Simulation summary

Compound; Space group; Method; Nearest-neighbour Re–O distance [angstrom]; Nearest-neighbour La–O distance [angstrom]
La3 O9 Re2; #2; r²SCAN; 1.90; 2.40